[HSE06 + spin-orbit coupling] Ca4SbPO (I4mm), p-type conduction: 300 K Seebeck coefficient when doped to 1e+18 carriers per cubic centimeter = 409 μV/K, 300 K Seebeck coefficient when doped to 1e+19 carriers per cubic centimeter = 222 μV/K, 300 K Seebeck coefficient when doped to 1e+20 carriers per cubic centimeter = 95 μV/K, 300 K Seebeck coefficient when doped to 1e+21 carriers per cubic centimeter = 41 μV/K
[r²SCAN] Zn2Rh3Mo (P4/mmm): d_NN(Rh–Zn) = 2.57 Å, d_NN(Mo–Rh) = 2.70 Å
[r²SCAN] Cu2AgSiF8 (P-1): G-modulus = 17.6 GPa, Young's modulus of elasticity = 46.7 GPa, Poisson's ratio = 0.33, crystal density = 4.68 g/cm³, inverse volume compressibility = 43.7 GPa, universal anisotropy index A^U = 2.7
[r2SCAN+rVV10] PdLa5Te2 (Pbam): Bader partial charge averaged over La sites = 1.03 e, Bader partial charge averaged over Pd sites = -2.01 e, Bader partial charge averaged over Te sites = -1.56 e
[r²SCAN] Al2Y6CO (Fm-3m): interband contribution to ε_2 at 0.5 eV = 0.06, interband contribution to ε_2 at 0.75 eV = 0.50, interband contribution to ε_2 at 1 eV = 3.1, interband contribution to ε_2 at 1.25 eV = 20, interband contribution to ε_2 at 1.5 eV = 18, interband contribution to ε_2 at 2 eV = 26
[r²SCAN] ordered Mg0.125Zn0.875O (Cm), neutral Zn vacancy (VZn), site 2a at 0.58 0 0.67, Zn-rich: formation energy of the unrelaxed defect = 6.73 eV, net moment change = 2 μB
[WC] CsCl-type cadmium oxide: electronic density of states near the Fermi level (within about 0.2 eV) = 0.284 states/eV per atom, average band velocity magnitude at E_F = 1.594 10⁵ m/s, E − E_WZ = 327.1 meV atom⁻¹
[HSE] Mg6SeS5 (C2/m): average volume per atom = 18.0 Å³ per atom
[r2SCAN+rVV10] Pm-3m RbGeI3(110)/F-43m BAs(110) stack: work of separation = 0.451 J/m^2, minimum atom–atom distance between film and substrate = 2.35 Å, interface dipole (ID) = -0.132 eV
[r²SCAN] Hf2Te (C2/m): high-frequency edge of the phonon DOS = 184 cm^-1, mean phonon frequency = 117 cm^-1, θ_D (from mean phonon frequency) = 224 K, maximum phonon gap = 0 cm^-1, ZPE = 21.7 meV atom⁻¹, specific heat at constant volume at 298 K = 0.150 J g⁻¹ K⁻¹
[r²SCAN] Ag3PSe4 (Pmn21): mean vibrational wavenumber of the Ag sublattice = 70 cm^-1, mean vibrational wavenumber of the P sublattice = 347 cm^-1, mean vibrational wavenumber of the Se sublattice = 140 cm^-1
[r2SCAN+rVV10] TaRb2I2Br4 (Fmmm): Ta-projected spin moment magnitude from a calculation with spin-orbit coupling = 0.58 μB
[r²SCAN] Zn2Ba2As2O (C2/m): square root of the a-axis mean-square displacement of As at 298 K = 0.093 Å, root mean square displacement (RMSD) of As along the crystallographic b axis at 298 K = 0.088 Å, As c-axis RMS displacement at 298 K = 0.096 Å, square root of the a-axis mean-square displacement of O at 298 K = 0.086 Å, root mean square displacement (RMSD) of O along the crystallographic b axis at 298 K = 0.118 Å, O c-axis RMS displacement at 298 K = 0.118 Å
[r²SCAN] Cu3PdPt2 (P4/mmm): average volume per atom = 13.4 Å³ per atom
[r²SCAN] alpha-quartz SiO2 (P3221), As on Si's site next to a vacancy of Si (remark: As_Si–v_Si(-5) can rearrange into a lower defect; the host may rearrange around As_Si–v_Si(-5); As_Si–v_Si(-5) may not be converged; v_Si(-4) may not be converged): complex binding energy (energy released on pairing) for As_Si^- + V_Si^4- ⇌ (As_Si-V_Si)^5- = -0.89 eV
[r²SCAN] CoMnAs2 (P-3m1): V_zz(Mn) = -4.56 ×10²¹ V/m², EFG asymmetry parameter η at the Mn site = 0.00, Mn quadrupolar coupling magnitude = 36.4 MHz, highest ν_NQR(Mn) = 10.9 MHz, V_zz(Co) = 1.58 ×10²¹ V/m², EFG asymmetry parameter η at the Co site = 0.00